Simulation summary

compound, space group, functional, mean distance from the Cd site to its 6 nearest neighbours [Å]
CdTe5, P2/m, GGA-PBEsol, 2.992